Simulation summary

Within DFT (r2SCAN), the magnesium zinc oxide Mg3Zn4O7 in #160 (ε_biax = +2% in the (0001) plane) is found to have a lowest zone-center optical phonon frequency (negative if imaginary) of 50.22 cm-1, an average high-frequency dielectric constant of 3.659 and a directionally averaged long-wavelength refractive index of 1.913.
Ca8La intermetallic in #139 was studied in DFT (r2SCAN) (remark: metallic, and in good metals electrons carry most of the heat), where its Pugh's ratio B/G equals 1.96, its longitudinal sound velocity equals 3.98 km s⁻¹, its S-wave velocity VS equals 2.19 km s⁻¹, its average sound velocity equals 2.44 km s⁻¹, its characteristic Debye temperature Θ equals 208 K and its minimum lattice thermal conductivity equals 0.38 W m⁻¹ K⁻¹.